Computed values

When Ag5 Li6 Zn1 (C2/m) is calculated with r2SCAN, the unit-cell volume (24 atoms) is 369.6 Å³.
When Fe3 Ga1 Sn2 (P6/mmm) is calculated with HSE06, the unit-cell volume is 107.6 Å³ and the number of atoms in the cell is 6.